Computed values

| Compound | Space group | Theory | Net moment per formula unit [μB] |
|---|---|---|---|
| HBO2 | R3 | r2SCAN | 0.00 |